Simulation summary

We ran r2SCAN+U on Ni5Te2O12 (space group #5) and found that its oxygen 2p occupation number per atom is 5.0 and its band center ε_2p − E_VBM of occupied O states is -3.46 eV. When double perovskite ReNiSr2O6 is calculated with r2SCAN+U, the formation energy is -2.4 eV per atom. When GaRhZr (space group #189) is calculated with LDA (VWN) (remark: doubtful: the cell's symmetry or starting geometry may have kept it from a lower structure), the electronic density of states near the Fermi level (within about 0.4 eV) is 0.592 states/eV per atom. We ran r²SCAN on Ba2LiB5O10 (space group #11) and found that its Frohlich constant for electrons is 3.79, its conduction-band polaron binding energy is 204 meV, its e⁻ polaron eff. mass is 1.9 m_e, its hole–LO-phonon Fröhlich coupling αh is 8.67 and its average longitudinal optical (LO) phonon energy is 51 meV. When AlNb2TaB8 (space group #191) is calculated with r²SCAN, the closest B–B contact distance is 1.76 angstrom, the Al–B nearest-neighbor distance is 2.39 angstrom, the Nb–B nearest-neighbor distance is 2.41 angstrom and the Ta–B nearest-neighbor distance is 2.42 angstrom. When SnGa2In3Ba5 (space group #187) is calculated with r²SCAN, the Fermi-level DOS projected onto Sn 5p orbitals (per eV per Sn atom) is 0.33. We ran r²SCAN on AuPt5Y6 (space group #65) and found that its real relative permittivity (n² − k²) at 633 nm is -2.4 and its imaginary dielectric function ε2(633 nm) is 9.6. We ran r²SCAN on SrNi4Ga8 (space group I4/mmm) and found that its formation energy is -0.4 eV per atom. When OsNa3K2O6 (space group #12) is calculated with r²SCAN, the Os–O nearest-neighbor distance is 1.85 angstrom, the Na–O nearest-neighbor distance is 2.31 angstrom and the K–O nearest-neighbor distance is 2.60 angstrom. When Sc5B4N3 (space group #164) is calculated with r²SCAN, the formation energy is -1.5 eV per atom. We ran r2SCAN+rVV10 with HSE06 band edges on a cadmium-on-magnesium antisite defect in ordered Mg0.25Cd0.75Te (space group #121) (in the growth that favours it most) and found that its formation energy at the VBM for charge state +2 is 0.80 eV and its formation energy at the VBM for charge state 0 is 0.00 eV. We ran r²SCAN on YLa3O6 (space group #148) and found that its C11 is 200 GPa, its C12 is 83.2 GPa, its C13 is 101 GPa, its C33 is 155 GPa, its C44 is 43.6 GPa and its C14 is -0.8 GPa. When HgK3F6 (space group #14) is calculated with r²SCAN, the net magnetization is 0.1 μB/atom. When Ni8Ir (space group I4/mmm) is calculated with r²SCAN, the formation energy is 0.0 eV per atom. We ran r2SCAN+U on CoCsHP3O10 (space group #5) and found that its net magnetization is 0.0 μB/atom. When CdCaK2P2 (space group #72) is calculated with r2SCAN+rVV10, the computed Eg^dir is 1.78 eV. We ran vdW-DF-cx on HgIn2Te4 (space group I-42m) and found that its elastic stiffness coefficient c33 is 38.8 GPa, its elastic stiffness coefficient c44 is 19.0 GPa and its elastic stiffness coefficient c66 is 24.2 GPa. Experimentally, HgIn2Te4 (I-42m) has a C33 of 44.7 GPa (defect stannite, single crystal, 77 K or room temperature, ultrasonic pulse superposition), a C44 of 21.4 GPa (defect stannite, single crystal, 77 K or room temperature, ultrasonic pulse superposition) and a C66 of 24.1 GPa (defect stannite, single crystal, 77 K, ultrasonic). We ran HSE on SrB4S7 (space group #31) and found that its computed band gap is 3.9 eV. We ran r2SCAN+rVV10 on amorphous Hf91Si9 oxide (remark: a learned potential made the glass) and found that its harmonic phonon specific heat at 500 K is 0.336 J g⁻¹ K⁻¹ and its harmonic phonon specific heat at 600 K is 0.348 J g⁻¹ K⁻¹. We ran r²SCAN on VZrGe (space group #139) and found that its site magnetic moment (max.) is 1.26 μ_B, its saturation magnetic polarisation Js is 0.00 T, its abs((N_↑ − N_↓)/(N_↑ + N_↓)) at EF is 0.00 % and its energy by which FM order is favored over the best competing order is -48 meV per magnetic atom. When GaIn3Sb2As6 (space group #156) is calculated with r²SCAN (remark: without LO-TO splitting), the highest optical phonon frequency at Γ is 230 1/cm. We ran B3LYP on 2H-SnS2 (space group P-3m1) (remark: it relaxed far from the starting structure) and found that its computed band gap is 2.8 eV. Experimentally, it has a band gap of 2.1 eV (berndtite). We ran r²SCAN on AlTa2C MAX phase and found that its ħΩ_p is 5.0 eV, its r.m.s. band velocity at the Fermi level is 0.67 ×10⁶ m/s, its logarithmic moment ωln of the Eliashberg function is 22 meV, its Allen–Dynes root-mean-square phonon frequency ω2 is 37 meV, its λ⟨ω²⟩ is 430 meV² and its phonon energy at which the cumulative electron-phonon coupling λ(ω) reaches half its total is 18 meV. When Sr2YAgSe4 (space group P2/m) is calculated with r²SCAN, the computed Eg (direct) is 1.599 eV.